First-principles data

[r²SCAN] orthorhombic Y₃Ni₄Zn₂ in No. 38: Y 4d projected DOS at the Fermi level (states/eV per Y atom) = 0.83, Ni 3d projected DOS at the Fermi level (states/eV per Ni atom) = 0.48, Zn 3d projected DOS at the Fermi level (states/eV per Zn atom) = 0.012
[r²SCAN] monoclinic Fe₅Rh in No. 12: Fe 3d projected DOS at the Fermi level (states/eV per Fe atom) = 0.39, Rh 4d projected DOS at the Fermi level (states/eV per Rh atom) = 0.20
[r²SCAN] monoclinic Cu₅Au₆In in No. 10: Cu 3d projected DOS at the Fermi level (states/eV per Cu atom) = 0.10, Au 5d projected DOS at the Fermi level (states/eV per Au atom) = 0.085, In 5s projected DOS at the Fermi level (states/eV per In atom) = 0.12, In 5p projected DOS at the Fermi level (states/eV per In atom) = 0.46
[r²SCAN] tetragonal La₄Cu₃O₄Se₄ in No. 121: La 5d projected DOS at the Fermi level (states/eV per La atom) = 0.047, La 4f projected DOS at the Fermi level (states/eV per La atom) = 0.023, Cu 3d projected DOS at the Fermi level (states/eV per Cu atom) = 0.63, O 2p projected DOS at the Fermi level (states/eV per O atom) = 0.048, Se 4p projected DOS at the Fermi level (states/eV per Se atom) = 0.68
[r²SCAN] monoclinic Y₃Fe₂Si₄ in No. 12: Y 4d projected DOS at the Fermi level (states/eV per Y atom) = 0.42, Fe 3d projected DOS at the Fermi level (states/eV per Fe atom) = 0.66, Si 3p projected DOS at the Fermi level (states/eV per Si atom) = 0.13
[r²SCAN+rVV10] monoclinic SrPd₂Bi₂ in No. 11: Sr 4d projected DOS at the Fermi level (states/eV per Sr atom) = 0.33, Pd 4d projected DOS at the Fermi level (states/eV per Pd atom) = 0.26, Bi 6s projected DOS at the Fermi level (states/eV per Bi atom) = 0.044, Bi 6p projected DOS at the Fermi level (states/eV per Bi atom) = 0.47
[r²SCAN] monoclinic Ni₅Rh₄Zn in No. 12: Ni 3d projected DOS at the Fermi level (states/eV per Ni atom) = 1.09, Rh 4d projected DOS at the Fermi level (states/eV per Rh atom) = 0.96, Zn 3d projected DOS at the Fermi level (states/eV per Zn atom) = 0.025
[r²SCAN+rVV10] Sr2GaGeTe5 in Cmc21: Te 5p projected DOS at the Fermi level (states/eV per Te atom) = 0.42
[r²SCAN] tetragonal TiRh₄Al₃ in No. 123: Ti 3d projected DOS at the Fermi level (states/eV per Ti atom) = 0.79, Rh 4d projected DOS at the Fermi level (states/eV per Rh atom) = 0.59, Al 3p projected DOS at the Fermi level (states/eV per Al atom) = 0.22
[r²SCAN] cubic Sr₁₁Al₄Sn₃ in No. 225: Sr 4d projected DOS at the Fermi level (states/eV per Sr atom) = 0.26, Al 3p projected DOS at the Fermi level (states/eV per Al atom) = 0.075, Sn 5s projected DOS at the Fermi level (states/eV per Sn atom) = 0.005, Sn 5p projected DOS at the Fermi level (states/eV per Sn atom) = 0.096
[r²SCAN] Co3Ni4 in I4/mmm: Co 3d projected DOS at the Fermi level (states/eV per Co atom) = 0.83, Ni 3d projected DOS at the Fermi level (states/eV per Ni atom) = 0.77
[r²SCAN] monoclinic Y₅CuSe₄ in No. 12: Y 4d projected DOS at the Fermi level (states/eV per Y atom) = 0.57, Cu 3d projected DOS at the Fermi level (states/eV per Cu atom) = 0.070, Se 4p projected DOS at the Fermi level (states/eV per Se atom) = 0.063
[r²SCAN] rhombohedral NaLi₄Pa₃Se₈ in No. 166: Pa 6d projected DOS at the Fermi level (states/eV per Pa atom) = 0.57, Pa 5f projected DOS at the Fermi level (states/eV per Pa atom) = 1.41, Se 4p projected DOS at the Fermi level (states/eV per Se atom) = 0.049
[r²SCAN] Nb2Ru3Ga in P4/mmm: Nb 4d projected DOS at the Fermi level (states/eV per Nb atom) = 1.11, Ru 4d projected DOS at the Fermi level (states/eV per Ru atom) = 0.65, Ga 4s projected DOS at the Fermi level (states/eV per Ga atom) = 0.055, Ga 4p projected DOS at the Fermi level (states/eV per Ga atom) = 0.049
[r²SCAN] CrRh2Pt8 in C2/m: Cr 3d projected DOS at the Fermi level (states/eV per Cr atom) = 1.23, Rh 4d projected DOS at the Fermi level (states/eV per Rh atom) = 1.55, Pt 5d projected DOS at the Fermi level (states/eV per Pt atom) = 1.00
[r²SCAN] cubic HoRuGa₃ in No. 221: Ho 5d projected DOS at the Fermi level (states/eV per Ho atom) = 0.32, Ru 4d projected DOS at the Fermi level (states/eV per Ru atom) = 0.61, Ga 4s projected DOS at the Fermi level (states/eV per Ga atom) = 0.036, Ga 4p projected DOS at the Fermi level (states/eV per Ga atom) = 0.17
[r²SCAN] cubic Sr₄ScTi₃O₁₂ in No. 229: Sr 4d projected DOS at the Fermi level (states/eV per Sr atom) = 0.024, Sc 3d projected DOS at the Fermi level (states/eV per Sc atom) = 0.002, Ti 3d projected DOS at the Fermi level (states/eV per Ti atom) = 0.004, O 2p projected DOS at the Fermi level (states/eV per O atom) = 0.46
[r²SCAN] hexagonal Ti₄CuInC₂ in No. 187: Ti 3d projected DOS at the Fermi level (states/eV per Ti atom) = 0.73, Cu 3d projected DOS at the Fermi level (states/eV per Cu atom) = 0.13, In 5s projected DOS at the Fermi level (states/eV per In atom) = 0.032, In 5p projected DOS at the Fermi level (states/eV per In atom) = 0.15, C 2p projected DOS at the Fermi level (states/eV per C atom) = 0.061
[r²SCAN] Sc2Ir5B4 in Fmmm: Sc 3d projected DOS at the Fermi level (states/eV per Sc atom) = 0.73, Ir 5d projected DOS at the Fermi level (states/eV per Ir atom) = 0.19, B 2p projected DOS at the Fermi level (states/eV per B atom) = 0.11
[r²SCAN] Ti3Fe2Ni in P4/mmm: Ti 3d projected DOS at the Fermi level (states/eV per Ti atom) = 0.56, Fe 3d projected DOS at the Fermi level (states/eV per Fe atom) = 0.37, Ni 3d projected DOS at the Fermi level (states/eV per Ni atom) = 0.52
[r²SCAN] tetragonal Ni₇GaAs₂Te₂ in No. 139: Te 5p projected DOS at the Fermi level (states/eV per Te atom) = 0.47
[r²SCAN] tetragonal Nb₂WZn in No. 123: Nb 4d projected DOS at the Fermi level (states/eV per Nb atom) = 0.37, W 5d projected DOS at the Fermi level (states/eV per W atom) = 0.22, Zn 3d projected DOS at the Fermi level (states/eV per Zn atom) = 0.009
[r²SCAN] Ba2Ge3Si in Fmmm: Ba 5d projected DOS at the Fermi level (states/eV per Ba atom) = 0.25, Ge 4s projected DOS at the Fermi level (states/eV per Ge atom) = 0.11, Ge 4p projected DOS at the Fermi level (states/eV per Ge atom) = 0.30, Si 3p projected DOS at the Fermi level (states/eV per Si atom) = 0.33
[r²SCAN] tetragonal Ca₂NiIr₄Ge₃ in No. 115: Ca 3d projected DOS at the Fermi level (states/eV per Ca atom) = 0.20, Ni 3d projected DOS at the Fermi level (states/eV per Ni atom) = 0.95, Ir 5d projected DOS at the Fermi level (states/eV per Ir atom) = 0.38, Ge 4s projected DOS at the Fermi level (states/eV per Ge atom) = 0.050, Ge 4p projected DOS at the Fermi level (states/eV per Ge atom) = 0.21